Simulation summary

compound & symmetry & case & theory & remark & result \\
\hline
Cr3Si-type Mo$_3$Sn & - & temp. 600 K & DFT (r2SCAN) & - & median phonon MFP for thermal transport 20 nm; median v$_g$ (heat carriers) 2.6 km/s; median lifetime of the phonons responsible for heat conduction 6.9 ps \\
Hf$_4$CN$_2$ & C2/m, monoclinic & - & DFT (r2SCAN) & - & intensity reflection coefficient at 450 nm 37 %; intensity reflection coefficient at 550 nm 46 %; intensity reflection coefficient at 633 nm 47 %; intensity reflection coefficient at 650 nm 48 % \\
Mg$_2$Ni$_8$ZnAu & P$\bar{4}$m2, tetragonal & - & DFT-PBEsol & - & enthalpy of formation -0.14 eV per atom \\
chalcopyrite magnesium silicon phosphide & - & - & DFT-PBEsol & doubtful & static dielectric constant 11.4 \\
Ti2S3 & Cc & - & DFT (r2SCAN) & - & D(E$_F$) 0.48 per eV per atom \\
B6As & R-3m & Se on As's site & r²SCAN with HSE06 band edges & further charges may be stable & charge-state transition level (+/0) referenced to the VBM 2.31 eV; donor ionization energy (+/0) 1.09 eV \\
Ga$_3$AlP$_4$ & Pmm2, orthorhombic & - & mBEEF & doubtful: it includes the strain energy of another functional's geometry & enthalpy of formation -0.55 eV per atom \\
Cd$_3$STe$_2$ & Imm2, orthorhombic & - & BEEF-vdW & - & calculated minimum direct energy gap 0.457 eV \\
chalcopyrite MgSnAs2 & I-42d & at 300 K & r²SCAN+rVV10 & - & frequency below which phonons contribute 50% of κ$_L$ in 100 nm grains 51 cm⁻¹; frequency below which phonons contribute 90% of κ$_L$ in 100 nm grains 115 cm⁻¹ \\
NbFe$_4$Ni & F$\bar{4}$3m, cubic & - & DFT (r2SCAN) & - & shortest Fe–Fe distance 2.37 Å; NN Fe–Ni separation 2.78 Å; NN Nb–Fe separation 2.78 Å \\
Ag$_4$MgO$_6$ & R$\bar{3}$m, rhombohedral & - & r²SCAN + spin-orbit coupling & - & spin-orbit-induced spin splitting in the valence band 0.00 meV; valence-band spin-splitting coefficient α 0.00 eV Å; SOC-induced conduction-band spin splitting 0.00 meV; spin-splitting coefficient α for conduction electrons 0.00 eV Å \\
α-cristobalite silica(001) surface & P4$_1$2$_1$2, tetragonal & terminated by O over Si & DFT (r2SCAN) & - & occupied surface-state level above the bulk VBM 1.54 eV; unoccupied surface-state position below the conduction band edge 0.29 eV; mean tensile surface stress (τ$_{11}$ + τ$_{22}$)/2 0.2 N/m \\
Au$_2$InBi & P4/mmm, tetragonal & - & DFT-PBEsol & - & V/N 23.8 Å3/atom \\
Cs$_2$NpO$_2$S$_2$ & C2/m, monoclinic & - & r²SCAN+rVV10 & - & Cs 5p PDOS per atom integrated over occupied states 5.9; mean energy of the filled cesium 5p states measured from the valence band edge -7.29 eV; Np 6d PDOS per atom integrated over occupied states 2.2; mean energy of the filled neptunium 6d states measured from the valence band edge -3.85 eV; Np 5f PDOS per atom integrated over occupied states 3.8; mean energy of the filled neptunium 5f states measured from the valence band edge -1.51 eV \\
Mg$_2$Sn(110) on SnO$_2$(100), fit 2 & - & - & r²SCAN+rVV10 with HSE06 band edges & - & hole barrier from Mg$_2$Sn into SnO$_2$ 3.49 eV; electron barrier from SnO$_2$ into Mg$_2$Sn 0.677 eV \\
gallium nitride & - & substitutional beryllium impurity at the gallium site neighboring a substitutional scandium impurity at the gallium site & DFT (r2SCAN) & - & lowest energy found relative to the nearest-neighbour configuration for defects 4.5 Å apart in charge state -1 0.05 eV \\
Ba$_3$SrPo$_4$ & Pm$\bar{3}$m, cubic & - & vdW-DF-C09 & - & G$_{VRH}$ 18.47 GPa; E$_{Hill}$ 46.65 GPa; single-crystal elastic constant C11 84.21 GPa; single-crystal elastic constant C12 7.13 GPa; single-crystal elastic constant C44 10.73 GPa \\
wolframite-type InVO4 & P2/c & (001) surface, ending in O over O & DFT (r2SCAN) & - & mean tensile surface stress (τ$_{11}$ + τ$_{22}$)/2 1.4 N/m \\
BaNiGe$_3$ & I4mm, tetragonal & - & DFT (r2SCAN) & - & D(E$_F$) 0.35 per eV per atom \\
cesium platinide & P6$_3$/mmc, hexagonal & - & r²SCAN shifted to the HSE06 gap + spin-orbit coupling & - & static refractive index n(0) 2.65; clamped-ion dielectric permittivity ε(∞) 7.04; n at 589 nm 3.59; optical anisotropy Δn in the long-wavelength limit 0.097; 589 nm birefringence 0.253; lowest photon energy with direct absorption coefficient α$_{dir}$ ≥ 1 μm⁻¹ 2.10 eV \\
Li2Co(CO3)2 & P21/c & - & r²SCAN+U & - & energy above the ground-state hull 54 meV/atom; theoretical density 2.29 g/cm^3 \\
MgCd3Zn3Te7 & R3m & - & PET-OMat-S (machine-learned potential) & - & enthalpy of formation -0.51 eV per atom \\
YCsGeBr6 & P312, trigonal & - & r²SCAN+rVV10 & - & Br 4p PDOS per atom integrated over occupied states 5.4; mean energy of the filled bromine 4p states measured from the valence band edge -1.87 eV \\
Er$_3$Pd$_{20}$P$_6$ & Fm$\bar{3}$m, cubic & - & DFT (r2SCAN) & - & Re ε$_r$ at 633 nm wavelength -2.3; imaginary part of the relative permittivity at 633 nm 14 \\
YRhGa & Pnma, orthorhombic & - & DFT (r2SCAN) & - & a-axis lattice constant 6.798 Å; b 4.316 Å; cell parameter along the c axis 7.701 Å; theoretical density 7.688 g/cm^3; nearest-neighbor distance averaged over all atoms 2.680 Å; shortest interatomic distance 2.597 Å \\
Y6Al3O & Cmc21 & - & DFT (r2SCAN) & - & bulk modulus B$_0$ 59 GPa \\
Ca$_3$AlP$_3$ & Pnma, orthorhombic & substitutional neodymium impurity at the calcium site, direct coordinates 0.07 0.25 0.1, Wyckoff symbol 4c & r²SCAN with HSE06 band edges & 4f levels left out & charge-state transition level (+/0) referenced to the VBM 1.54 eV; donor ionization energy (+/0) 0.02 eV \\
2H-tungsten diselenide & P6$_3$/mmc, hexagonal & substitutional niobium impurity at the tungsten site neighboring a substitutional oxygen impurity at the selenium site & hybrid DFT (HSE06) & shallow levels aren't counted & highest stable charge state q$_{max}$ 0 e; lowest charge at which the defect is stable -1 e \\
a-SiScTiO$_x$N$_y$ (Si:Sc:Ti = 63:30:7, O:N = 62:38) & - & - & DFT (r2SCAN) & a learned potential made the glass & energy of formation per atom -2.383 eV per atom \\
Y$_2$Nb$_4$Zn$_3$C$_3$ & C2/c, monoclinic & - & DFT (r2SCAN) & - & NN Nb–C separation 2.15 Å; NN Y–C separation 2.50 Å; shortest Zn–Zn distance 2.80 Å \\
FrTiPo$_2$ & C2/c, monoclinic & - & r²SCAN+rVV10 & - & conduction-band effective mass 1.60 m0 \\
Rh$_2$Sn(110) surface & Pnma, orthorhombic & t$_{film}$ = 8.4 Å & DFT (r2SCAN) & - & electron work function 4.48 eV \\